Cu2MgCr4S8 in R-3m
functional: r2SCAN meta-GGA
root mean square atomic displacement (S, ∥ c, 298 K): 0.075 angstrom
root-mean-square displacement of sulfur perpendicular to the c axis at 298 K: 0.076 angstrom